First-principles data

Within EAM (force field), NiCo3Fe4 (space group P4/mmm, No. 123) is found to have a conventional cell volume (Z = 1) of 91.29 Å³.
MgZnSe2 (space group P3m1) was studied in DFT-r2SCAN, where its conventional cell volume equals 97.88 Å³, its number of atoms in the cell equals 4 and its volume per atom equals 24.47 Å³.
HgCd4S3Se2 (space group Imm2, No. 44) was studied in Stillinger-Weber (force field), where its conventional cell volume equals 519.8 Å³ and its number of formula units Z equals 2.
Pd4MgAs2 (space group P4_2/mnm, No. 136) was studied in DFT-r2SCAN, where its conventional cell volume equals 234.8 Å³ and its number of formula units Z equals 2.
Within DFT-PBEsol, Pd3Mg5 (space group Cmmm, No. 65) is found to have a conventional cell volume (16 atoms) of 267.0 Å³.
CoNiCu4 (space group P4/mmm) was studied in SevenNet-l3i5 (machine-learned potential), where its conventional cell volume (6 atoms) equals 69.48 Å³ and its volume per atom equals 11.58 Å³.
Within PET-MAD-S 1.6 (machine-learned potential), gallium dichloride (space group Pnna, No. 52) is found to have a conventional cell volume of 666.8 Å³, a number of atoms in the cell of 24 and a volume per atom of 27.78 Å³.
Within DFT-PBEsol, gallium arsenide (space group P2/m, No. 10) is found to have a conventional cell volume of 36.48 Å³ and a number of atoms in the cell of 2.
H3Se2 (space group P1, No. 1) was studied in PET-OMAD-S+D3(BJ) (machine-learned potential), where its conventional cell volume equals 142.0 Å³, its number of atoms in the cell equals 10 and its volume per atom equals 14.20 Å³.
Tl2Cd3Te4 (space group C2/c) was studied in r²SCAN+rVV10, where its conventional cell volume equals 1220 Å³ and its number of atoms in the cell equals 36.
Ni4TiZr2Ge4 (space group Immm, No. 71) was studied in DFT-r2SCAN, where its conventional cell volume (Z = 2) equals 321.1 Å³.
Ga2Al2PAs3 (space group R3m, No. 160) was studied in DFT-PBEsol, where its conventional cell volume (hexagonal axes) equals 531.9 Å³, its number of atoms in the cell equals 24 and its volume per atom equals 22.16 Å³.
Within PET-OMAD-S (machine-learned potential), ZnCdMg2Se4 (space group P3m1, No. 156) is found to have a conventional cell volume of 205.4 Å³, a number of formula units Z of 1 and a volume per atom of 25.68 Å³.
Ir2ErSi2 (space group I4/mmm, No. 139) was studied in DFT-r2SCAN, where its conventional cell volume equals 161.6 Å³ and its number of atoms in the cell equals 10.
Within r²SCAN+rVV10, AuAgTe2 (space group P-3m1, No. 164) is found to have a conventional cell volume of 98.16 Å³ and a number of atoms in the cell of 4.
Au8Ba2Bi3Sb (space group Pm) was studied in PET-MAD-S 1.6 (machine-learned potential) (remark: doubtful: it relaxed to a cell whose proportions differ from the given one's by over 8%), where its conventional cell volume (Z = 1) equals 364.1 Å³.
Within DFT-r2SCAN, Au6Y5La (space group Cmmm, No. 65) is found to have a conventional cell volume (Z = 2) of 568.8 Å³.
Within DFT-r2SCAN, Ga2MnHf (space group Pnma, No. 62) is found to have a conventional cell volume (Z = 12) of 774.2 Å³.
Within DFT-r2SCAN, Ir2Ru2Si3P (space group P2_1/c, No. 14) is found to have a conventional cell volume (Z = 4) of 435.2 Å³.
CrAlSm2O6 (space group P2_1/c, No. 14) was studied in r²SCAN+U, where its conventional cell volume equals 218.2 Å³ and its number of atoms in the cell equals 20.
Within DFT-r2SCAN, O'3-sodium nickel oxide is found to have a conventional cell volume (8 atoms) of 77.95 Å³.
Within DFT-r2SCAN, pyrite-type MnTe2 (space group Pa-3) is found to have a conventional cell volume (12 atoms) of 336.0 Å³.
Pb4SrSeS4 (space group Imm2, No. 44) was studied in r²SCAN+rVV10+SOC, where its conventional cell volume (Z = 2) equals 538.1 Å³.
Within PET-OMat-S (machine-learned potential), Ru2Os3CrV6 (space group Immm, No. 71) is found to have a conventional cell volume (24 atoms) of 323.5 Å³.